DFT results

At the a dielectric-dependent hybrid + SOC level, the junction between BaZrO3 and PbHfO3 on BaZrO3(001) (remark: this method failed a lab check: barrier for electrons) shows an electron barrier from the first layer into the second of -1.30 eV. At the a dielectric-dependent hybrid + SOC level, the junction between β-AlIn0.25Ga0.75O3 and β-AlIn0.5Ga0.5O3 on β-AlIn0.25Ga0.75O3(001) shows an electron barrier from the first layer into the second of -0.381 eV, a calculated first layer's gap of 5.753 eV and a calculated second layer's gap of 5.145 eV. According to a dielectric-dependent hybrid + SOC, the junction between SrSnO3 and LaScO3 on K0.5Na0.5Ta0.25Nb0.75O3(001) (remark: this method failed a lab check: barrier for electrons) has an electron barrier from the first layer into the second of 2.474 eV. According to HSE06 + SOC, the junction between Si0.71875Ge0.28125 and Si0.53125Ge0.46875 on Si0.5Ge0.5(001) has an electron barrier from the first layer into the second of 0.181 eV, a hole barrier from the first layer into the second of -0.108 eV, a calculated first layer's gap of 0.883 eV and a calculated second layer's gap of 0.955 eV. According to HSE06 + SOC, the junction between CdTe and MgS0.0625Te0.9375 on CdTe(110) has an electron barrier from the first layer into the second of 0.797 eV, a hole barrier from the first layer into the second of 0.648 eV, a calculated first layer's gap of 1.266 eV and a calculated second layer's gap of 2.711 eV. At the HSE06 + SOC level, the junction between In0.125Ga0.875As0.6875P0.3125 and AlAs on GaAs(001) shows an electron barrier from the first layer into the second of 0.063 eV, a hole barrier from the first layer into the second of 0.469 eV, a calculated first layer's gap of 1.439 eV and a calculated second layer's gap of 1.971 eV. According to HSE06 + SOC, the junction between In0.4375Al0.5625As0.5625Sb0.4375 and InAs0.8125Sb0.1875 on GaSb(001) has an electron barrier from the first layer into the second of -0.840 eV, a hole barrier from the first layer into the second of -0.132 eV, a calculated first layer's gap of 1.082 eV and a calculated second layer's gap of 0.111 eV. At the HSE06 + SOC level, Hg0.3125Cd0.6875Se/ZnS0.4375Te0.5625 on InP(001) shows an electron barrier from the first layer into the second of 1.43 eV, a hole barrier from the first layer into the second of -0.215 eV, a calculated first layer's gap of 0.726 eV and a calculated second layer's gap of 1.94 eV. According to HSE06 + SOC, the junction between Mg0.0625Cd0.0625Zn0.875O and ZnO on GaN(10−10) has an electron barrier from the first layer into the second of 0.077 eV, a calculated first layer's gap of 2.430 eV and a calculated second layer's gap of 2.475 eV. At the HSE06 + SOC level, the junction between In0.6875Al0.3125As0.75P0.25 and In0.875Al0.125As0.75P0.25 on InP(001) shows an electron barrier from the first layer into the second of -0.250 eV, a hole barrier from the first layer into the second of -0.148 eV, a calculated first layer's gap of 1.236 eV and a calculated second layer's gap of 0.838 eV. At the HSE06 + SOC level, the junction between Al0.1875Ga0.8125N and In0.0625Al0.125Ga0.8125N on Al0.1875Ga0.8125N(0001) shows an electron barrier from the first layer into the second of -0.277 eV, a calculated first layer's gap of 3.60 eV and a calculated second layer's gap of 3.19 eV. At the a dielectric-dependent hybrid + SOC level, the junction between PbHfO3 and BaTiO3 on PbHfO3(001) (remark: this method failed a lab check: barrier for electrons) shows an electron barrier from the first layer into the second of -0.925 eV. At the a dielectric-dependent hybrid + SOC level, the junction between K0.5Na0.5NbO3 and KNbO3 on K0.5Na0.5NbO3(001) (remark: this method failed a lab check: barrier for electrons) shows an electron barrier from the first layer into the second of -0.109 eV. According to HSE06 + SOC, the junction between Si0.25Ge0.71875Sn0.03125 and Si0.0625Ge0.9375 on Ge(001) has an electron barrier from the first layer into the second of 0.032 eV, a hole barrier from the first layer into the second of -0.080 eV, a calculated first layer's gap of 0.809 eV and a calculated second layer's gap of 0.760 eV. At the HSE06 + SOC level, In0.9375Al0.0625As/InP on InP(001) shows an electron barrier from the first layer into the second of 0.383 eV, a hole barrier from the first layer into the second of 0.537 eV, a calculated first layer's gap of 0.465 eV and a calculated second layer's gap of 1.38 eV. At the a dielectric-dependent hybrid + SOC level, the junction between Ca0.5Pb0.5Hf0.25Sn0.75O3 and K0.5Na0.5NbO3 on NdScO3(001) (remark: this method failed a lab check: barrier for electrons) shows an electron barrier from the first layer into the second of -1.867 eV. At the HSE06 + SOC level, the junction between MgS0.875Te0.125 and Zn0.5Cd0.5Se on Zn0.875Cd0.125Se(001) shows an electron barrier from the first layer into the second of -1.02 eV, a hole barrier from the first layer into the second of -0.689 eV, a calculated first layer's gap of 3.43 eV and a calculated second layer's gap of 1.72 eV. At the HSE06 + SOC level, the junction between GaAs and Ge0.9375Sn0.0625 on Ge(110) (remark: this method failed a lab check: barrier for electrons) shows an electron barrier from the first layer into the second of -0.097 eV. According to HSE06 + SOC, the junction between In0.625Ga0.375As0.0625P0.9375 and In0.125Al0.4375Ga0.4375P on AlAs0.5625P0.4375(001) has an electron barrier from the first layer into the second of 0.003 eV, a hole barrier from the first layer into the second of 0.338 eV, a calculated first layer's gap of 1.703 eV and a calculated second layer's gap of 2.044 eV. At the HSE06 + SOC level, the junction between Al0.25Ga0.75As0.1875P0.8125 and AlAs0.125P0.875 on AlAs0.125P0.875(110) shows an electron barrier from the first layer into the second of -0.448 eV, a hole barrier from the first layer into the second of 0.481 eV, a calculated first layer's gap of 2.139 eV and a calculated second layer's gap of 2.172 eV. According to HSE06 + SOC, the junction between AlAs and In0.125Ga0.875P on GaAs0.8125P0.1875(110) has an electron barrier from the first layer into the second of 0.211 eV, a hole barrier from the first layer into the second of -0.113 eV, a calculated first layer's gap of 1.885 eV and a calculated second layer's gap of 1.983 eV. At the HSE06 + SOC level, the junction between In0.8125Ga0.1875P and In0.5625Ga0.4375As0.875P0.125 on InP(001) shows an electron barrier from the first layer into the second of -0.326 eV, a hole barrier from the first layer into the second of -0.335 eV, a calculated first layer's gap of 1.368 eV and a calculated second layer's gap of 0.707 eV. At the HSE06 + SOC level, the junction between CdS0.4375Se0.5625 and CdS on InP(001) shows an electron barrier from the first layer into the second of 0.086 eV, a hole barrier from the first layer into the second of 0.405 eV, a calculated first layer's gap of 1.601 eV and a calculated second layer's gap of 2.092 eV. According to HSE06 + SOC, the junction between AlN and Al0.4375Ga0.5625N on AlN(10−10) has an electron barrier from the first layer into the second of -0.783 eV, a calculated first layer's gap of 5.635 eV and a calculated second layer's gap of 4.329 eV. According to HSE06 + SOC, the junction between Si0.59375Ge0.34375Sn0.0625 and Ge on Ge(110) has an electron barrier from the first layer into the second of 0.160 eV, a hole barrier from the first layer into the second of -0.341 eV, a calculated first layer's gap of 0.897 eV and a calculated second layer's gap of 0.716 eV. According to HSE06 + SOC, the junction between Ge0.9375Sn0.0625 and Ge on Ge(001) has an electron barrier from the first layer into the second of 0.0447 eV, a hole barrier from the first layer into the second of 0.126 eV, a calculated first layer's gap of 0.546 eV and a calculated second layer's gap of 0.716 eV. At the HSE06 + SOC level, the junction between InP and In0.125Ga0.875As on InP(001) shows an electron barrier from the first layer into the second of -0.192 eV, a hole barrier from the first layer into the second of -0.576 eV, a calculated first layer's gap of 1.384 eV and a calculated second layer's gap of 0.616 eV. According to HSE06 + SOC, the junction between Hg0.6875Zn0.3125S0.0625Te0.9375 and Hg0.375Cd0.625S0.25Te0.75 on CdTe(001) has an electron barrier from the first layer into the second of 0.140 eV, a hole barrier from the first layer into the second of 0.212 eV, a calculated first layer's gap of 0.143 eV and a calculated second layer's gap of 0.495 eV. At the HSE06 + SOC level, In0.6875Al0.3125As/In0.375Al0.3125Ga0.3125As on In0.875Al0.125P(110) shows an electron barrier from the first layer into the second of 0.0485 eV, a hole barrier from the first layer into the second of 0.133 eV, a calculated first layer's gap of 1.04 eV and a calculated second layer's gap of 1.22 eV. According to HSE06 + SOC, Si0.0625Ge0.875Sn0.0625/Ge on Ge(001) has an electron barrier from the first layer into the second of 0.008 eV, a hole barrier from the first layer into the second of 0.063 eV, a calculated first layer's gap of 0.645 eV and a calculated second layer's gap of 0.716 eV. According to HSE06 + SOC, the junction between Si0.125Ge0.875 and Ge on Ge(001) has an electron barrier from the first layer into the second of -0.016 eV, a hole barrier from the first layer into the second of -0.080 eV, a calculated first layer's gap of 0.811 eV and a calculated second layer's gap of 0.716 eV. According to HSE06 + SOC, the junction between AlSb and In0.375Ga0.625Sb on InAs(001) has an electron barrier from the first layer into the second of -0.510 eV, a hole barrier from the first layer into the second of -0.565 eV, a calculated first layer's gap of 1.419 eV and a calculated second layer's gap of 0.345 eV.